Simulation summary

Pm-3m SrZrO3(100) on I41/amd BaCu2O2(001); r2SCAN+rVV10 with HSE06 band edges; E$_{v}$(SrZrO$_{3}$) - E$_{v}$(BaCu$_{2}$O$_{2}$): -1.02 eV; E$_{c}$(SrZrO$_{3}$) - E$_{c}$(BaCu$_{2}$O$_{2}$): 1.24 eV
F-43m CdS(110) on R-3c AlF3(10-14); r2SCAN+rVV10 with HSE06 band edges; E$_{v}$(CdS) - E$_{v}$(AlF$_{3}$): 5.38 eV; E$_{c}$(CdS) - E$_{c}$(AlF$_{3}$): -3.26 eV